Calculated properties

[r2SCAN+rVV10] Nb2Au3Cd2 (I4/mmm, no. 139): maximum plasma frequency over all directions = 5.82 eV, difference between the maximum and minimum plasma frequencies = 1.17 eV
[r2SCAN+rVV10] Zn2Sn4As5 (P-3m1, no. 164): maximum plasma frequency over all directions = 5.53 eV, difference between the maximum and minimum plasma frequencies = 1.31 eV
[r2SCAN+rVV10] Y2Tl2C (P-3m1, no. 164): maximum plasma frequency over all directions = 4.91 eV, difference between the maximum and minimum plasma frequencies = 3.10 eV
[r2SCAN+rVV10] AgAl4 (P63/mmc, no. 194): maximum plasma frequency over all directions = 8.68 eV, difference between the maximum and minimum plasma frequencies = 1.12 eV
[r2SCAN+rVV10] Ho2Sb5 (P21/m, no. 11): maximum plasma frequency over all directions = 2.27 eV, difference between the maximum and minimum plasma frequencies = 1.36 eV
[r2SCAN+rVV10] NiIr7 (P-6m2): maximum plasma frequency over all directions = 8.28 eV, difference between the maximum and minimum plasma frequencies = 2.94 eV
[DFT-PBE] YCCl (C2/m, no. 12): maximum plasma frequency over all directions = 5.03 eV, √⟨v_F²⟩ = 6.70 10⁵ m/s, ρ0λ = 26.1 10⁻¹⁶ Ω m², ρλ along the best axis = 14.2 10⁻¹⁶ Ω m², majority-minus-minority spin polarisation of the current = 0.0 %, average basal-plane plasma frequency ωpl = 4.47 eV
[r2SCAN+rVV10] NiTl (P6/mmm): maximum plasma frequency over all directions = 7.48 eV, difference between the maximum and minimum plasma frequencies = 4.42 eV
[r2SCAN+rVV10] YZn10Al2 (Immm): maximum plasma frequency over all directions = 6.16 eV, difference between the maximum and minimum plasma frequencies = 1.51 eV
[r2SCAN+rVV10] NbTe4 (P4/mcc): maximum plasma frequency over all directions = 3.08 eV, difference between the maximum and minimum plasma frequencies = 1.18 eV
[r2SCAN+rVV10] Pd5ZnSe (P4/mmm): maximum plasma frequency over all directions = 3.62 eV, difference between the maximum and minimum plasma frequencies = 1.02 eV
[r2SCAN+rVV10] Zr2PCl2 (P63/mmc, no. 194): maximum plasma frequency over all directions = 3.40 eV, difference between the maximum and minimum plasma frequencies = 2.92 eV
[r2SCAN+rVV10] NdIrPt2Be2 (Cccm): maximum plasma frequency over all directions = 7.64 eV, difference between the maximum and minimum plasma frequencies = 4.44 eV
[r2SCAN+rVV10] Ta3TeSe5 (Cm, no. 8): maximum plasma frequency over all directions = 3.13 eV, average basal-plane plasma frequency ωpl = 2.37 eV
[r2SCAN+rVV10] V2ZnGa4 (P4/mbm): maximum plasma frequency over all directions = 1.64 eV, difference between the maximum and minimum plasma frequencies = 0.20 eV
[r2SCAN+rVV10] Na2CaPdBi4 (P4/nmm): maximum plasma frequency over all directions = 7.37 eV, difference between the maximum and minimum plasma frequencies = 5.29 eV